[r²SCAN shifted to the HSE06 gap+SOC] BiZrCl2 (space group P-1): calculated onset above band gap = 0.06 eV, onset of direct absorption at 10 per μm = 1.24 eV, efficiency of an ideal solar cell 0.5 μm thick by direct absorption = 25.8 %
[HSE06] CuMg6ZnO8 (space group P4/mmm): sizes of the largest moments within atomic spheres (Cu) = 0.77 μB